[DFT (PBEsol)] ordered Sn₀.₅Ge₀.₂₅Si₀.₂₅(11-20) [R3m], H-capped slab of thickness 6.4 Å: z_max − z_min of the non-H nuclei in the slab = 4.553 Å, smallest separation between two non-hydrogen atoms = 2.419 Å
[r2SCAN meta-GGA] LaB2C2 [P4/mbm]: total magnetic moment per atom = 0.00 μ_B/atom
[GW (G₀W₀@PBE)] rock-salt CsCl [Fm-3m]: theoretical energy gap = 7.64 eV [measured: CsCl (Pm-3m): band gap 8.3 eV]
[r2SCAN meta-GGA] CsAgHg3O4 [P-421m]: mass per unit volume = 7.79 g/cc, decomposition energy ΔE_d (compound minus competing phases) = 54 meV per atom, energy of cohesion = 2.33 eV/atom